Simulation summary

1. In0.25Ga0.75As0.9375P0.0625/ZnS0.4375Se0.1875Te0.375 on GaAs(110): HSE06 + spin-orbit coupling (remark: this method failed a lab check: barrier for electrons) electron barrier from the first layer into the second 0.461 eV